Calculated properties

At the GGA-PBEsol level, monoclinic Ni4B3 shows a volume of the unit cell (28 atoms) of 231.6 Å³.
At the r²SCAN level, CuMnLaP2 (space group I-4m2) shows a volume of the unit cell of 179.5 Å³, a number of atoms in the cell of 10 and a volume per atom of 17.95 Å³.
At the r²SCAN level, AuPt2Hf (space group P4/mmm) shows a volume of the unit cell of 68.40 Å³, a number of formula units Z of 1 and a volume per atom of 17.10 Å³.
At the r²SCAN level, Co4Zr3Ge4 (space group Immm) shows a volume of the unit cell (Z = 2) of 324.8 Å³.
According to PET-OMat-S (machine-learned potential), ZrO2 (space group Pca21) has a volume of the unit cell of 139.2 Å³ and a number of atoms in the cell of 12.
At the r²SCAN level, BaZnW2Te6 (space group P-1) shows a volume of the unit cell of 642.4 Å³, a number of formula units Z of 2 and a volume per atom of 32.12 Å³.
According to CHGNet 0.3.0+D3(BJ) (machine-learned potential), tetragonal ZrSrO3 (space group I4/mcm) has a volume of the unit cell of 281.7 Å³ and a number of atoms in the cell of 20.
At the r²SCAN level, ZnRh2Ir (space group I4/mmm) shows a volume of the unit cell of 110.1 Å³, a number of atoms in the cell of 8 and a volume per atom of 13.76 Å³.
At the PET-OMAD-S (machine-learned potential) level, ZrPtSi (space group Pnma) shows a volume of the unit cell of 192.6 Å³ and a number of atoms in the cell of 12.
According to r²SCAN, AuSb2As (space group P4mm) has a volume of the unit cell of 94.92 Å³ and a number of atoms in the cell of 4.
According to r²SCAN, CrNbSi (space group P-62m) has a volume of the unit cell of 124.9 Å³ and a number of atoms in the cell of 9.
According to MACE-MPA-0 (machine-learned potential), Sc4SiO8 (space group C2/m) has a volume of the unit cell (26 atoms) of 303.0 Å³.
According to BEEF-vdW, 1T-SnSe2 has a volume of the unit cell (3 atoms) of 88.99 Å³ and a volume per atom of 29.66 Å³.
At the r2SCAN+U+rVV10 level, MnCuFr2Cl6 (space group I4/mmm) shows a volume of the unit cell of 529.2 Å³, a number of atoms in the cell of 20 and a volume per atom of 26.46 Å³.
According to AM05, AlCuTi (space group Immm) has a volume of the unit cell (Z = 4) of 171.8 Å³.
According to r²SCAN, Cu3La2As3 (space group P6322) has a volume of the unit cell of 370.2 Å³ and a number of atoms in the cell of 16.
According to HSE, Pb5SnSe6 (space group P-3m1) has a volume of the unit cell (Z = 1) of 347.6 Å³.
According to r²SCAN, AlAuMg (space group F-43m) has a volume of the unit cell (12 atoms) of 237.2 Å³.
At the GFN1-xTB (tight binding) level, tetragonal PtS (remark: doubtful: it relaxed to a cell whose proportions differ from the given one's by over 8%) shows a volume of the unit cell of 74.52 Å³ and a number of formula units Z of 2.
At the DFT-LDA level, K5NaO2Po (space group P4/mmm) shows a volume of the unit cell (Z = 1) of 265.9 Å³.
According to r²SCAN, SnPd4Sc3 (space group Im-3m) has a volume of the unit cell of 284.2 Å³, a number of atoms in the cell of 16 and a volume per atom of 17.76 Å³.
At the PET-MAD-S 1.6 (machine-learned potential) level, VTaO5 (space group P21/m) shows a volume of the unit cell of 180.5 Å³ and a number of atoms in the cell of 14.
According to GGA-PBEsol, Sb2Te3 (space group R-3c) has a volume of the unit cell (hexagonal axes) of 1048 Å³ and a number of formula units Z of 6.
According to MACE-MPA-0 (machine-learned potential), GaPdV6 (space group Pm-3) has a volume of the unit cell (8 atoms) of 109.5 Å³ and a volume per atom of 13.69 Å³.
According to r²SCAN, Hg2ClI (space group I4mm) has a volume of the unit cell of 267.4 Å³ and a number of formula units Z of 2.
At the r²SCAN level, BeBaSi3O8 (space group P3) shows a volume of the unit cell (Z = 1) of 178.6 Å³.
According to r²SCAN, KBaHfNbO6 (space group F-43m) has a volume of the unit cell of 545.6 Å³ and a number of formula units Z of 4.
At the GGA-PBEsol level, rock salt ZnS shows a volume of the unit cell (Z = 4) of 126.3 Å³.
At the r2SCAN+U level, VBrCl2 (space group P-1) shows a volume of the unit cell (Z = 2) of 211.5 Å³.
At the revTPSS level, paraguanajuatite (Bi2Se3) shows a volume of the unit cell (hexagonal axes, Z = 3) of 443.9 Å³.
At the r²SCAN level, Sn15Cu48Cr (space group Fmm2) shows a volume of the unit cell of 3574 Å³ and a number of atoms in the cell of 256.
At the r2SCAN+U+rVV10 level, FeRbO2 (space group Pna21) shows a volume of the unit cell (16 atoms) of 269.8 Å³.